Computed values

compound  symmetry  theory  unit cell volume (hexagonal axes, Z = 6) [Å³]
TiSiC<sub>2</sub>  R3m  HISS  275.2